Compound; Symmetry; Method; E_above_hull [meV/atom]; Energy of cohesion [eV atom⁻¹]; Electronic DOS g(E_F) [per eV per atom]; Band-structure Sommerfeld coefficient γ_band [mJ/(mol K²)]; Density [g/cm3]
CaLaS2; P4/mmm, tetragonal; DFT-r2SCAN; 52; 5.38; 0.31; 2.92; 4.12